Calculated properties

C16H19NO2 (P21, #4) / r²SCAN+SOC / valence-band spin-splitting energy: 0.00 meV / conduction band spin-splitting energy: 0.00 meV
Rb2Na2HgAs2 (R-3m) / r²SCAN+SOC / valence-band spin-splitting energy: 0.00 meV / coefficient α of the SOC-induced valence-band spin splitting: 0.00 eV Å / conduction band spin-splitting energy: 0.00 meV / CB spin-splitting coefficient α: 0.00 eV Å
ClI2Ir (C2/m, #12) / r²SCAN+SOC / valence-band spin-splitting energy: 0.00 meV / coefficient α of the SOC-induced valence-band spin splitting: 0.00 eV Å / conduction band spin-splitting energy: 0.00 meV / CB spin-splitting coefficient α: 0.00 eV Å
AgGeRhS4 (Imma, #74) / r²SCAN+SOC / valence-band spin-splitting energy: 0.00 meV / coefficient α of the SOC-induced valence-band spin splitting: 0.00 eV Å / conduction band spin-splitting energy: 0.00 meV / CB spin-splitting coefficient α: 0.00 eV Å
F4KNa3 (Cmmm, #65) / r²SCAN+SOC / valence-band spin-splitting energy: 0.00 meV / coefficient α of the SOC-induced valence-band spin splitting: 0.00 eV Å / conduction band spin-splitting energy: 0.00 meV / CB spin-splitting coefficient α: 0.00 eV Å
HfP2S6 (Fdd2) / r²SCAN+SOC / valence-band spin-splitting energy: 6 meV / conduction band spin-splitting energy: 4 meV
HfMg2N4Ti (P2/m, #10) / r²SCAN+SOC / valence-band spin-splitting energy: 0.00 meV / coefficient α of the SOC-induced valence-band spin splitting: 0.00 eV Å / conduction band spin-splitting energy: 0.00 meV / CB spin-splitting coefficient α: 0.00 eV Å
BeCsTe3Y (Cmcm, #63) / r²SCAN+SOC / valence-band spin-splitting energy: 0.00 meV / coefficient α of the SOC-induced valence-band spin splitting: 0.00 eV Å / conduction band spin-splitting energy: 0.00 meV / CB spin-splitting coefficient α: 0.00 eV Å
C8H18BrLiN2O4 (Fdd2, #43) / r²SCAN+SOC / valence-band spin-splitting energy: 13 meV / conduction band spin-splitting energy: 1 meV
orthorhombic lanthanum gallate (Pnma, #62) / r²SCAN+SOC / valence-band spin-splitting energy: 0.00 meV / coefficient α of the SOC-induced valence-band spin splitting: 0.00 eV Å / conduction band spin-splitting energy: 0.00 meV / CB spin-splitting coefficient α: 0.00 eV Å
C8H12ClNO6 (P-1, #2) / r²SCAN+SOC / valence-band spin-splitting energy: 0.00 meV / coefficient α of the SOC-induced valence-band spin splitting: 0.00 eV Å / conduction band spin-splitting energy: 0.00 meV / CB spin-splitting coefficient α: 0.00 eV Å
BiNa3Se6Y2 (C2/m, #12) / r²SCAN+SOC / valence-band spin-splitting energy: 0.00 meV / coefficient α of the SOC-induced valence-band spin splitting: 0.00 eV Å / conduction band spin-splitting energy: 0.00 meV / CB spin-splitting coefficient α: 0.00 eV Å